DFT results

According to r2SCAN+rVV10, Y2CClF (P3m1) has a hull distance of 18 meV atom⁻¹, a cohesive energy of the solid of 6.01 eV/atom and a density of 4.53 g/cm³. According to r2SCAN, CeLaH2S2 (P-6m2) has a hull distance of 1 meV atom⁻¹, a cohesive energy of the solid of 4.89 eV/atom and a density of 5.37 g/cm³. At the r2SCAN level, Sn2BaF6 (C2/c) shows a hull distance of 0.0 meV atom⁻¹, a cohesive energy of the solid of 4.57 eV/atom, a density of 4.91 g/cm³ and a formation energy with SOC of -3.024 eV/atom. At the r2SCAN+U level, FeRb2SbF6 (I4/mmm) shows a hull distance of 215 meV atom⁻¹, a density of 4.12 g/cm³ and a formation energy with SOC of -2.484 eV/atom. According to r2SCAN, V4Ga3Cs3O16 (P-1) has a hull distance of 0.0 meV atom⁻¹, a cohesive energy of the solid of 5.30 eV/atom and a density of 4.18 g/cm³. At the r2SCAN level, RuPSe (P21/c) shows a hull distance of 157 meV atom⁻¹, a cohesive energy of the solid of 4.61 eV/atom and a density of 7.12 g/cm³. In experiments on it, the density is 7.14 g/cm³ (arsenopyrite type, 298 K, X-ray density). According to r2SCAN+rVV10, Bi2MgS4 (Fd-3m) has a hull distance of 63 meV atom⁻¹, a cohesive energy of the solid of 3.49 eV/atom, a density of 5.24 g/cm³ and a formation energy with SOC of -0.644 eV/atom. At the r2SCAN level, V2AuAgS4 (P-3m1) shows a hull distance of 4 meV atom⁻¹, a cohesive energy of the solid of 4.26 eV/atom, a density of 6.41 g/cm³ and a formation energy with SOC of -0.821 eV/atom. At the r2SCAN+rVV10 level, RbIBr (I4/mmm) shows a hull distance of 21 meV atom⁻¹, a cohesive energy of the solid of 2.57 eV/atom, a density of 3.82 g/cm³ and a formation energy with SOC of -1.307 eV/atom. According to r2SCAN, Ta2RuO7F (Cmmm) has a hull distance of 15 meV atom⁻¹, a cohesive energy of the solid of 6.40 eV/atom, a density of 7.66 g/cm³ and a formation energy with SOC of -2.487 eV/atom. At the r2SCAN level, Na2ZrGeO5 (P21/c) shows a hull distance of 5 meV atom⁻¹, a cohesive energy of the solid of 5.42 eV/atom and a density of 4.05 g/cm³. According to r2SCAN, Tl3HgCd2F9 (P-3m1) has a hull distance of 28 meV atom⁻¹, a cohesive energy of the solid of 3.19 eV/atom, a density of 7.61 g/cm³ and a formation energy with SOC of -2.022 eV/atom. According to r2SCAN+rVV10, Cs3Bi2NpSe6 (C2/m) has a hull distance of 0.0 meV atom⁻¹, a cohesive energy of the solid of 3.60 eV/atom, a density of 6.27 g/cm³ and a formation energy with SOC of -1.150 eV/atom. According to r2SCAN+rVV10, Rb6H5I (C2/m) has a hull distance of 44 meV atom⁻¹, a cohesive energy of the solid of 1.98 eV/atom, a density of 2.89 g/cm³ and a formation energy with SOC of -0.471 eV/atom. According to r2SCAN+rVV10, AuGaSe2 (Cc) has a hull distance of 43 meV atom⁻¹, a cohesive energy of the solid of 3.47 eV/atom, a density of 7.41 g/cm³ and a formation energy with SOC of -0.399 eV/atom. According to r2SCAN+rVV10, AgInAs2Se6 (P-31c) has a hull distance of 63 meV atom⁻¹, a cohesive energy of the solid of 3.02 eV/atom and a density of 5.50 g/cm³. According to r2SCAN, ScTm2Na3S6 (C2/m) (remark: 4f levels left out) has a hull distance of 4 meV atom⁻¹ and a density of 4.19 g/cm³. According to r2SCAN, RbCaCuH4 (P21/m) has a hull distance of 0.0 meV atom⁻¹, a cohesive energy of the solid of 2.72 eV/atom and a density of 3.00 g/cm³. At the r2SCAN+U level, SrZnNiP2O8 (P-1) shows a hull distance of 3 meV atom⁻¹ and a density of 4.35 g/cm³. At the r2SCAN level, Ba3SiO8PH (C2) shows a hull distance of 3 meV atom⁻¹, a cohesive energy of the solid of 5.77 eV/atom and a density of 5.02 g/cm³. According to r2SCAN, Ca3SiN3H (C2/c) has a hull distance of 0.0 meV atom⁻¹, a cohesive energy of the solid of 4.70 eV/atom and a density of 2.86 g/cm³. At the r2SCAN level, GaSiF5 (Immm) shows a hull distance of 131 meV atom⁻¹, a cohesive energy of the solid of 4.54 eV/atom and a density of 2.95 g/cm³. According to r2SCAN+rVV10, RbTmBr4 (C2/c) (remark: 4f levels left out) has a hull distance of 48 meV atom⁻¹ and a density of 3.68 g/cm³. At the r2SCAN+rVV10 level, SiP2S6 (R3) shows a hull distance of 41 meV atom⁻¹, a cohesive energy of the solid of 3.73 eV/atom and a density of 2.54 g/cm³. According to r2SCAN+rVV10, Pu2IBr3 (C2/m) has a hull distance of 39 meV atom⁻¹, a cohesive energy of the solid of 3.89 eV/atom and a density of 7.16 g/cm³. According to r2SCAN+U, NpMoO6H2 (P-1) has a hull distance of 91 meV atom⁻¹ and a density of 6.33 g/cm³. According to r2SCAN, EuAsO4 (I41/amd) has a hull distance of 9 meV atom⁻¹, a cohesive energy of the solid of 5.03 eV/atom and a density of 5.85 g/cm³. According to r2SCAN, CaN6 (Fddd) has a hull distance of 86 meV atom⁻¹, a cohesive energy of the solid of 4.60 eV/atom and a density of 2.24 g/cm³. In experiments on CaN6 (Fddd), the density is 2.2 g/cm³. According to r2SCAN, ordered La2Sn0.5Si0.5 (P-1) has a hull distance of 60 meV atom⁻¹, a cohesive energy of the solid of 4.58 eV/atom, a density of 6.02 g/cm³ and a formation energy with SOC of -0.636 eV/atom. According to r2SCAN, PrGeBO5 (P31) (remark: 4f levels left out) has a hull distance of 0.0 meV atom⁻¹ and a density of 5.28 g/cm³. According to r2SCAN+U+rVV10, V2Cs3Br9 (P63/mmc) has a hull distance of 0.0 meV atom⁻¹ and a density of 4.44 g/cm³. According to r2SCAN, ZnGa2GeN4 (I-42m) has a hull distance of 6 meV atom⁻¹, a cohesive energy of the solid of 4.26 eV/atom and a density of 6.10 g/cm³.